DFT results

Ca2Pd3O8 in R-3m, at 300 K by r²SCAN => lattice thermal conductivity along the a axis within a single 100 nm grain 16 W/m-K, lattice thermal conductivity along the b axis within a single 100 nm grain 16 W/m-K, phonon thermal conductivity in the c direction inside one 100 nm grain 8.0 W/m-K
Mn6AlGe in Pm-3 by r²SCAN (remark: metallic, and in good metals electrons carry most of the heat) => bulk-to-shear modulus ratio 1.17, v_l 5.03 km/s, transverse sound velocity 3.18 km/s, average speed of sound 3.50 km/s, Debye characteristic temperature 430 K, minimum lattice contribution to the thermal conductivity 1.1 W/m-K
La2Sc4Si3O2 in I4/mmm by r²SCAN => magnetisation μ_0M 0.079 T, Fermi-level spin polarization 7 %
Zn(0001)–diamond-structured C(001) interface by r²SCAN+rVV10 with HSE06 band edges => Schottky barrier Φ_n 4.44 eV
Hf2Rh in Fd-3m by r²SCAN => bulk elastic modulus 153 GPa
LiTl3Te2Se6 in C2/m by r²SCAN+rVV10 => heat of formation -0.38 eV/atom
ordered NbFeGe0.5Si0.5 in Pmc2_1 by r²SCAN => max. atomic moment 2.50 μ_B, magnetisation μ_0M 0.00 T, magnitude of the spin polarisation of the Fermi-level density of states 0.00 %, E(lowest non-FM order) − E(FM) -50 meV per magnetic atom
CaNiSi3 in I4mm by r²SCAN => number of electrons in occupied 3d states per Ni atom 8.9, band center ε_3d − E_F of occupied Ni states -2.81 eV, number of electrons in occupied 3p states per Si atom 3.0, band center ε_3p − E_F of occupied Si states -4.05 eV
Ag4AuZn10 in C2/m by r²SCAN => spectral reflectance R(λ) at 450 nm 70 %, spectral reflectance R(λ) at 550 nm 71 %, spectral reflectance R(λ) at 633 nm 82 %, spectral reflectance R(λ) at 650 nm 84 %
BaMgO2 in Cmcm, at 300 K by r²SCAN => lattice thermal conductivity along the a axis within a single 100 nm grain 6.3 W/m-K, lattice thermal conductivity along the b axis within a single 100 nm grain 3.1 W/m-K, phonon thermal conductivity in the c direction inside one 100 nm grain 5.1 W/m-K
Co3Fe4(PO4)6 in P-1 by r²SCAN+U and HSE06 => high-frequency dielectric constant ε_∞ 3.48, vibrational part of the static dielectric constant 6.15, refractive index 1.87, birefringence δ 0.060, sub-bandgap reflectance 0.091, optical polarizability 44.3 Å³ per formula unit
ordered Pb2CdSe0.5S1.5Te in Cm by r²SCAN => maximum zone-centre phonon frequency ω_max of the modelled cell 214.0 1/cm, enthalpy of mixing ΔH_mix from the P3m1 end members Pb2CdSe2Te and Pb2CdS2Te 3.709 meV/atom
ZnAsS in Pmn2_1 by HSE03+SOC => electronic density of states near the Fermi level (within about 0.2 eV) 0.282 states/eV per atom
Mn11Ta4O21 in P-3c1 by r²SCAN+U => energy separation to the next valence band of the same spin 0.05 eV
RhPdZnGa in P4mm by r²SCAN => maximum ρλ over the transport axes 19.6 ×10⁻¹⁶ Ω m²
beta-Mg2P2O7 in C2/m, N on O's site, site 2c at 0 0 0.5 by r²SCAN with HSE06 band edges (remark: further charges may be stable) => emission FWHM at 300 K for electron capture in charge state 0 0.91 eV
NaB6C6N12H30I in R-3 by r²SCAN+rVV10 => shear modulus μ 7.4 GPa, E-modulus 19.3 GPa, negative ratio of transverse to axial strain 0.30, theoretical density 1.45 g/cm^3, hydrostatic bulk modulus 15.8 GPa, universal anisotropy 0.12
Ti3MoGa4 in Pmn2_1 by r²SCAN => maximum ρλ over the transport axes 25.3 ×10⁻¹⁶ Ω m²
CaAgGa2 in Pnma by r²SCAN => electric field gradient (EFG) V_zz at calcium nuclei 0.72 ×10²¹ V/m², electric field gradient asymmetry η at the calcium nucleus 0.93, Ca quadrupolar coupling magnitude 0.709 MHz, highest Ca NQR frequency 0.138 MHz, electric field gradient (EFG) V_zz at silver nuclei 3.96 ×10²¹ V/m², electric field gradient asymmetry η at the silver nucleus 0.24
La3BO3N2 in Pnma, N on the B site by r²SCAN with HSE06 band edges (remark: further charges may be stable) => ε(2+/0) − E_v 1.08 eV, E_c − ε(2+/0) 1.07 eV
amorphous tantalum silicon oxide (Ta0.62Si0.38O2.31) by r²SCAN (remark: a learned potential made the glass) => static relative permittivity 11.137
Ba6Sr2RhAu in Fm-3m by r²SCAN => interband part of Im ε(ω) at a photon energy of 0.5 eV 36, interband part of Im ε(ω) at a photon energy of 0.75 eV 34, interband part of Im ε(ω) at a photon energy of 1 eV 23, interband part of Im ε(ω) at a photon energy of 1.25 eV 21, interband part of Im ε(ω) at a photon energy of 1.5 eV 13, interband part of Im ε(ω) at a photon energy of 2 eV 8.1
TiPtZn2 in F-43m by r²SCAN => Fermi-level DOS projected onto Ti 3d orbitals (per eV per Ti atom) 1.06, Fermi-level DOS projected onto Pt 5d orbitals (per eV per Pt atom) 0.16, Fermi-level DOS projected onto Zn 3d orbitals (per eV per Zn atom) 0.011
Mg5Ir in C2/m by r²SCAN => average volume of magnesium atoms by Bader partitioning 12.0 Å³, average volume of iridium atoms by Bader partitioning 54.5 Å³